## CeGeO4 [I41/amd]
DFT-HSE06 results
unit cell volume: 320.4 Å³
number of atoms in the cell: 24
volume per atom: 13.35 Å³

## SiGe [Pmma]
DFT-r2SCAN results
unit cell volume: 85.43 Å³
number of formula units Z: 2
volume per atom: 21.36 Å³

## Pb6S3Se2Te [C2/m]
DFT-r2SCAN results
unit-cell volume (Z = 2): 693.6 Å³

## Zr3Ta2Ga3 [P63/mcm]
r2SCAN+rVV10 results
conventional cell volume (16 atoms): 297.6 Å³
volume per atom: 18.60 Å³

## V2WZrC4 [C2/m]
HSE03 results
volume of the conventional unit cell: 161.4 Å³
number of formula units Z: 2

## tetragonal TiSrO3 [I4/mcm]
DFT-PBE results
unit cell volume (Z = 4): 243.9 Å³

## AuPt2 [I4/mmm]
OFR2 results
cell volume (Z = 2): 94.55 Å³
volume per atom: 15.76 Å³

## NaSbSeS [P2/m]
DFT-r2SCAN results
conventional cell volume: 194.1 Å³
number of atoms in the cell: 8

## CrNaO2 [C2/m]
DFT-PBE results
unit-cell volume (Z = 2): 83.30 Å³

## LaTiNi2Ge2 [P-3m1]
DFT-r2SCAN results
volume of the conventional unit cell: 103.9 Å³
number of atoms in the cell: 6
volume per atom: 17.32 Å³

## C10H16O4 [P-1]
r2SCAN+rVV10 results
cell volume (60 atoms): 442.2 Å³
volume per atom: 7.370 Å³

## CoFe2 [I4/mmm]
MACE-MPA-0 (machine-learned potential) results
conventional cell volume (Z = 2): 70.28 Å³

## Pt3V2 [Immm]
PET-MAD-S 1.6 (machine-learned potential) results
conventional cell volume (Z = 2): 142.9 Å³
volume per atom: 14.29 Å³

## skutterudite RhSb3
DFT-PBE results
cell volume V: 823.9 Å³
number of formula units Z: 8

## Pt2AlO4 [Fd-3m]
DFT-PBE results
volume of the conventional unit cell: 667.0 Å³
number of formula units Z: 8

## ordered Hg0.25Cd0.75O [Pmmm]
DFT-PBEsol results
cell volume (8 atoms): 105.8 Å³
volume per atom: 13.22 Å³

## CuRh2O4H [P21/m]
r2SCAN+D4 results
cell volume V: 166.2 Å³
number of formula units Z: 2

## B14Se5 [C2]
r2SCAN+rVV10 results
unit cell volume: 494.8 Å³
number of formula units Z: 2
volume per atom: 13.02 Å³

## RhLi3O4 [Cmmm]
PET-OMat-S (machine-learned potential) results
unit-cell volume (16 atoms): 144.0 Å³
volume per atom: 8.999 Å³

## NiGdSi [I41md]
DFT-r2SCAN results
cell volume: 220.4 Å³
number of formula units Z: 4
volume per atom: 18.37 Å³

## ordered Cs0.5K0.5CdAs0.25P0.75 [Cm]
DFT-r2SCAN results
unit cell volume: 738.8 Å³
number of atoms in the cell: 24
volume per atom: 30.79 Å³

## RhBa [Cmcm]
r2SCAN+rVV10 results
conventional cell volume (8 atoms): 237.1 Å³
volume per atom: 29.64 Å³

## NbO2 [I41/amd]
DFT-r2SCAN results
volume of the unit cell (Z = 4): 141.8 Å³
volume per atom: 11.82 Å³

## Cs2SiH6 [Fm-3m]
DFT-r2SCAN results
cell volume V (Z = 4): 619.6 Å³